DFT (r2SCAN) gives cubic SnO2 (Pa-3) a phonon entropy Sph(50 K) of 2.4 J/(mol K), a phonon entropy Sph(100 K) of 11.4 J/(mol K), a phonon entropy Sph(200 K) of 33.0 J/(mol K), a phonon entropy Sph(298 K) of 52.5 J/(mol K), a phonon entropy Sph(600 K) of 96.9 J/(mol K) and a phonon entropy Sph(1000 K) of 132.9 J/(mol K). Experiment gives SnO2 (P42/mnm) a standard entropy of 49 J/(mol K) (298 K). r²SCAN+U gives BiCo2BP2O10 (P2_1/m) a phonon entropy Sph(50 K) of 16 J/(mol K), a phonon entropy Sph(100 K) of 62 J/(mol K), a phonon entropy Sph(200 K) of 166 J/(mol K), a phonon entropy Sph(298 K) of 258 J/(mol K), a phonon entropy Sph(600 K) of 470 J/(mol K) and a phonon entropy Sph(1000 K) of 656 J/(mol K). r²SCAN+rVV10 predicts that TlYSe2 (R-3m) has a phonon entropy Sph(50 K) of 35.2 J/(mol K), a phonon entropy Sph(100 K) of 80.8 J/(mol K), a phonon entropy Sph(200 K) of 141.6 J/(mol K), a phonon entropy Sph(298 K) of 179.6 J/(mol K), a phonon entropy Sph(600 K) of 248.4 J/(mol K) and a phonon entropy Sph(1000 K) of 298.8 J/(mol K). DFT (r2SCAN) gives Li3LaAs2 (P-3m1) a phonon entropy Sph(50 K) of 15.0 J/(mol K), a phonon entropy Sph(100 K) of 54.0 J/(mol K), a phonon entropy Sph(200 K) of 122.4 J/(mol K), a phonon entropy Sph(298 K) of 173.4 J/(mol K), a phonon entropy Sph(600 K) of 271.8 J/(mol K) and a phonon entropy Sph(1000 K) of 346.8 J/(mol K). r²SCAN+rVV10 predicts that CuCr2Te4 (Fd-3m) has a phonon entropy Sph(50 K) of 33.6 J/(mol K), a phonon entropy Sph(100 K) of 98.0 J/(mol K), a phonon entropy Sph(200 K) of 196.7 J/(mol K), a phonon entropy Sph(298 K) of 261.8 J/(mol K), a phonon entropy Sph(600 K) of 380.8 J/(mol K) and a phonon entropy Sph(1000 K) of 469.0 J/(mol K). DFT (r2SCAN) predicts that La2MgO2Se2 (P-4m2) has a phonon entropy Sph(50 K) of 22.4 J/(mol K), a phonon entropy Sph(100 K) of 70.7 J/(mol K), a phonon entropy Sph(200 K) of 152.6 J/(mol K), a phonon entropy Sph(298 K) of 212.1 J/(mol K), a phonon entropy Sph(600 K) of 326.2 J/(mol K) and a phonon entropy Sph(1000 K) of 413.7 J/(mol K). r²SCAN+rVV10 predicts that ordered GaSb0.5P0.5 (P-4m2) has a phonon entropy Sph(50 K) of 7.6 J/(mol K), a phonon entropy Sph(100 K) of 21.8 J/(mol K), a phonon entropy Sph(200 K) of 46.2 J/(mol K), a phonon entropy Sph(298 K) of 63.8 J/(mol K), a phonon entropy Sph(600 K) of 97.0 J/(mol K) and a phonon entropy Sph(1000 K) of 122.2 J/(mol K). DFT (r2SCAN) gives EuGa2As2O7 (R32) a phonon entropy Sph(50 K) of 37 J/(mol K), a phonon entropy Sph(100 K) of 100 J/(mol K), a phonon entropy Sph(200 K) of 208 J/(mol K), a phonon entropy Sph(298 K) of 292 J/(mol K), a phonon entropy Sph(600 K) of 470 J/(mol K) and a phonon entropy Sph(1000 K) of 616 J/(mol K).